When Bi2RuNiO6 (space group P4/mmm) is calculated with mTASK, the net spin moment is 0.38 Bohr magnetons per atom. We ran r2SCAN+U on Cu2CoFe3(PO4)6 (space group No. 146) and found that its net spin moment is 0.03 Bohr magnetons per atom. When zircon-type ZrSiO4 is calculated with HSE06, the net spin moment is 0.00 Bohr magnetons per atom. When Cu3Hf3S8 (space group R-3m) is calculated with r2SCAN, the net spin moment is 0.00 Bohr magnetons per atom. When Pb2MoO4 (space group P-4) is calculated with r2SCAN, the net spin moment is 0.00 Bohr magnetons per atom. When Li2BaNb4O8 (space group No. 11) is calculated with r2SCAN+rVV10, the net spin moment is 0.00 Bohr magnetons per atom. We ran r2SCAN on Zr2Mo3Cr (space group No. 166) and found that its net spin moment is 0.00 Bohr magnetons per atom. We ran r2SCAN+SOC on Hf4Ta4MnFe7 (space group P-43m) and found that its net spin moment is 0.21 Bohr magnetons per atom.